DFT results

Ce2 Pt3 Si4 Zn1 (P-4m2, tetragonal) by DFT-r2SCAN → unit-cell volume (10 atoms) 178.5 Å³, volume per atom 17.85 Å³
Al1 F4 S1 Sc1 (P4/mmm, tetragonal) by DFT-r2SCAN → unit-cell volume (Z = 1) 99.68 Å³
Au1 Ga1 In1 Ti1 (Pmmm, orthorhombic) by SOGGA11 → unit-cell volume (4 atoms) 73.39 Å³, volume per atom 18.35 Å³
B2 Fe1 W2 (P4/mbm, tetragonal) by SevenNet-l3i5 (machine-learned potential) → unit-cell volume 105.2 Å³, number of atoms in the cell 10
Cr2 Ni1 O7 (P2_1/c, monoclinic) by r²SCAN+U → unit-cell volume 608.0 Å³, number of atoms in the cell 40
K2 Se4 Sn1 Th1 (P2/m, monoclinic) by DFT-r2SCAN → unit-cell volume 250.8 Å³, number of atoms in the cell 8
Zr3Fe8In (P-4m2) by DFT-r2SCAN → unit-cell volume (12 atoms) 176.9 Å³
CaCl2 (Fm-3m) by DFT-PBEsol → unit-cell volume (Z = 4) 291.3 Å³
BaSrHf2O6 (I-42m) by MACE-MPA-0+D3(BJ) (machine-learned potential) → unit-cell volume 283.7 Å³, number of formula units Z 2
Pd1 Pt3 Sn4 (P-3m1, trigonal) by DFT-r2SCAN → unit-cell volume 162.1 Å³, number of atoms in the cell 8, volume per atom 20.26 Å³
K1 O4 P1 Sr1 (Pnma, orthorhombic) by r²SCAN+rVV10 → unit-cell volume 385.8 Å³, number of formula units Z 4
O6 S1 Sm2 (C2/c, monoclinic) by DFT-r2SCAN → unit-cell volume 450.4 Å³, number of formula units Z 4, volume per atom 12.51 Å³
Lu1 P1 S1 (P2_1/m, monoclinic) by DFT-r2SCAN → unit-cell volume (Z = 4) 224.8 Å³
Ge1 Si3 (P2/m, monoclinic) by PET-OMat-S (machine-learned potential) → unit-cell volume 169.2 Å³, number of formula units Z 2, volume per atom 21.15 Å³
B2 Cr1 Fe1 (Pmc2_1, orthorhombic) by RPBE (remark: doubtful) → unit-cell volume 67.52 Å³, number of atoms in the cell 8
Al2 As1 Ca4 Ge2 P1 (Pm, monoclinic) by DFT-PBEsol → unit-cell volume 236.6 Å³, number of formula units Z 1